{"formula": "Ba2NbIrO6", "sg": "Fm-3m", "xc": "BLYP", "Poisson's ratio (Hill average)": 0.274, "longitudinal speed of sound in a polycrystal [km/s]": 5.803, "transverse speed of sound in a polycrystal [km/s]": 3.238, "elastic Debye temperature [K]": 442.4}
{"formula": "tetragonal Fe3InCd2", "sg": "#123", "xc": "PBEsol", "Poisson's ratio (Hill average)": 0.322, "longitudinal speed of sound in a polycrystal [km/s]": 4.405, "transverse speed of sound in a polycrystal [km/s]": 2.256, "elastic Debye temperature [K]": 302.3}
{"formula": "MnNi3S4", "sg": "P-43m", "xc": "HSE06", "Poisson's ratio (Hill average)": 0.311, "longitudinal speed of sound in a polycrystal [km/s]": 5.165, "transverse speed of sound in a polycrystal [km/s]": 2.704, "elastic Debye temperature [K]": 353.1}